{"compound": "Mg7BeC16", "space_group": "Cm", "system": "two solute atoms near each other", "method": "SCAN", "remark": "doubtful: it includes the strain energy of another functional's geometry", "interaction energy of the pair (negative for attraction) [eV]": -0.513}